At the Boltzmann equation in r²SCAN level, In₂ZnAg₂S₅ [Cm, monoclinic] shows a r2SCAN coherence fraction κ_C/(κ_P + κ_C) at 300 K of 8.40 %, a r2SCAN Boltzmann-transport lattice thermal conductivity anisotropy (highest/lowest direction) at 300 K of 1.90, a lowest principal lattice thermal conductivity at 300 K from the phonon Boltzmann equation with r2SCAN force constants of 0.99 W/m·K, a mean relative phonon linewidth at 300 K (r2SCAN) of 2.9 % and an isotropic average of the lattice thermal conductivity tensor at 300 K (Boltzmann transport, r2SCAN meta-GGA) of 1.38 W/m·K.